Calculated properties

Formula; Space group; Functional; Result
Ni6HfAl; P-6m2, no. 187; rev-vdW-DF2; unit cell volume (Z = 1) 95.82 Å³
SrMgPF; P4/nmm, no. 129; DFT-HSE06; unit cell volume (8 atoms) 159.0 Å³
lead monotelluride; P6_3/mmc, no. 194; r2SCAN+rVV10; unit cell volume (4 atoms) 139.3 Å³
B1 lithium fluoride; -; WC; "unit cell volume 66.64 Å³; number of atoms in the cell 8; volume per atom 8.330 Å³"
EuTl3; Pm-3m, no. 221; DFT-PBE; "unit cell volume (Z = 1) 118.1 Å³; volume per atom 29.53 Å³"
Nb4Pt4In3Ga; P-43m, no. 215; r2SCAN+rVV10; "unit cell volume 234.5 Å³; number of formula units Z 1; volume per atom 19.54 Å³"
HfTiSe4; P2/m, no. 10; r2SCAN+D3(BJ); "unit cell volume 140.9 Å³; number of formula units Z 1"
Au2CuAl; I-4m2, no. 119; DFT-r2SCAN; "unit cell volume 121.1 Å³; number of formula units Z 2; volume per atom 15.14 Å³"
Gd3AlB; Pm-3m, no. 221; PET-OMat-S (machine-learned potential); unit cell volume (Z = 1) 128.1 Å³
PtCuF4; Immm; DFT-PBEsol; "unit cell volume 156.0 Å³; number of formula units Z 2"
Mg3Cd3Se5Te; P3m1, no. 156; DFT-PBEsol; "unit cell volume 337.2 Å³; number of formula units Z 1"
Ti3Ru3BP2; P-62m, no. 189; DFT-r2SCAN; "unit cell volume 116.1 Å³; number of formula units Z 1"